Calculated properties

formula, symmetry, method, remark, result
CsLiGeF6, P312, r2SCAN+D3(BJ), -, unit-cell volume 149.5 Å³; number of formula units Z 1
Au₂InGaO₄, #164, r2SCAN meta-GGA, -, volume of the unit cell 106.8 Å³; number of formula units Z 1; volume per atom 13.35 Å³
KMgPCl₆, #149, DFT (PBEsol), -, cell volume V (Z = 1) 241.9 Å³
BaCuAl₂, #63, r2SCAN meta-GGA, -, cell volume V 380.6 Å³; number of formula units Z 4; volume per atom 23.79 Å³
PtCu₅, #189, PET-OMat-S (machine-learned potential), -, volume of the unit cell (Z = 1) 75.63 Å³; volume per atom 12.61 Å³
ScZn₃GaS₆, #160, r2SCAN meta-GGA, -, unit cell volume (hexagonal axes) 669.6 Å³; number of formula units Z 3
SbNbN2Cl2, R3m, SevenNet-0+D3(BJ) (machine-learned potential), -, unit cell volume (hexagonal axes) 321.9 Å³; number of formula units Z 3; volume per atom 17.88 Å³
Hf₃Pb, #221, DFT-LDA, -, volume of the conventional unit cell 83.48 Å³; number of atoms in the cell 4
YMnFeO₄, #12, r2SCAN meta-GGA, -, volume of the unit cell 352.5 Å³; number of formula units Z 4
Pb₃₁PdSe₃₂, #12, HSEsol, -, unit cell volume 3607 Å³; number of formula units Z 2; volume per atom 28.18 Å³
BaSrZrTiO6, Pmmm, rVV10+U, -, unit cell volume 138.2 Å³; number of atoms in the cell 10
SmIr3B2, P6/mmm, r2SCAN meta-GGA, -, unit cell volume 81.36 Å³; number of atoms in the cell 6
Ta₂NbCo₉, #123, DFT (PBE), -, unit cell volume 143.7 Å³; number of formula units Z 1
W₃NbS₅Se₃, #156, GFN1-xTB (tight binding), doubtful: it relaxed to a cell whose proportions differ from the given one's by over 8%, volume of the conventional unit cell (Z = 1) 209.5 Å³; volume per atom 17.46 Å³
BaCuP₂O₇, #2, r2SCAN meta-GGA, -, volume of the conventional unit cell 285.3 Å³; number of atoms in the cell 22
Co4SnSi7, P-43m, PET-OMAD-S (machine-learned potential), -, unit cell volume (12 atoms) 160.2 Å³